formula, space group, theory, unit cell volume [Å³], number of atoms in the cell, volume per atom [Å³]
lutetium palladium silicide Lu2PdSi3, No. 20, DFT-r2SCAN, 443.5, 24, 18.48